Computed values

When AgFeCl₃ (#161) is calculated with r²SCAN, the unit cell volume (hexagonal axes) is 632.4 Å³ and the number of formula units Z is 6.
We ran GGA-PBEsol on In3AlP2As2 (Cmm2) and found that its unit cell volume is 405.1 Å³ and its number of formula units Z is 2.
We ran GGA-PBEsol on NaLaTl₂I₆ (#146) and found that its unit cell volume (hexagonal axes) is 1306 Å³ and its number of atoms in the cell is 30.
When LiHgSi12 (P6/mmm) is calculated with GGA-PBE, the unit cell volume is 422.7 Å³, the number of formula units Z is 1 and the volume per atom is 30.19 Å³.
We ran MACE-MPA-0 (machine-learned potential) on InAl5As3Bi3 (P3m1) and found that its unit cell volume (Z = 1) is 350.1 Å³ and its volume per atom is 29.18 Å³.
We ran PBEsol+D3(BJ) on CsCu3S2 (P-3m1) and found that its unit cell volume (Z = 1) is 144.9 Å³ and its volume per atom is 24.15 Å³.
When BeWO₄ (#152) is calculated with r²SCAN, the unit cell volume (Z = 3) is 262.8 Å³ and the volume per atom is 14.60 Å³.
We ran SevenNet-0 (machine-learned potential) on VCo2Sn (Fm-3m) and found that its unit cell volume is 218.6 Å³ and its number of formula units Z is 4.
When Na₂Cd₃Cl₈ (#12) is calculated with r2SCAN+rVV10, the unit cell volume (Z = 2) is 659.4 Å³ and the volume per atom is 25.36 Å³.
When Ca₂ScPt₃Ge₄ (#115) is calculated with r²SCAN, the unit cell volume is 195.6 Å³ and the number of atoms in the cell is 10.
When NiB (I41/amd) is calculated with r²SCAN, the unit cell volume is 126.6 Å³ and the number of formula units Z is 8.
We ran r²SCAN on InF₃ (#62) and found that its unit cell volume is 183.0 Å³ and its number of atoms in the cell is 16.
We ran r2SCAN+rVV10 on K₂LiVSe₄ (#70) and found that its unit cell volume (64 atoms) is 1785 Å³.
We ran GGA-PBEsol on KBiTi2O6 (Pmm2) and found that its unit cell volume is 125.6 Å³ and its number of atoms in the cell is 10.
We ran r2SCAN+rVV10 on Cu2MgSiSe2S2 (C2) and found that its unit cell volume (Z = 2) is 318.7 Å³ and its volume per atom is 19.92 Å³.
When Ni4In5 (I4/mmm) is calculated with r2SCAN+rVV10, the unit cell volume (18 atoms) is 294.7 Å³.
When LiSnSb (#216) is calculated with LDA, the unit cell volume (12 atoms) is 271.8 Å³.
We ran rigid-ion Morse (force field) on cubic BaZrO3 (Pm-3m) and found that its unit cell volume is 73.89 Å³ and its number of atoms in the cell is 5.
When SnGe (#3) is calculated with GFN1-xTB (tight binding), the unit cell volume is 241.2 Å³ and the number of formula units Z is 6.
When In₂PAs (#156) is calculated with PBEsol+D3(BJ), the unit cell volume is 105.3 Å³ and the number of atoms in the cell is 4.
When CaPtGe (Pnma) is calculated with GGA-PBE, the unit cell volume is 240.8 Å³, the number of atoms in the cell is 12 and the volume per atom is 20.07 Å³.
When YInAl₂As₄ (#123) is calculated with CHGNet 0.3.0 (machine-learned potential), the unit cell volume (8 atoms) is 176.6 Å³.
When VNi₃Al₂ (#164) is calculated with GGA-PBE, the unit cell volume is 73.14 Å³ and the number of formula units Z is 1.
We ran GGA-PBE on NiBe₂ (#139) and found that its unit cell volume (6 atoms) is 51.72 Å³ and its volume per atom is 8.620 Å³.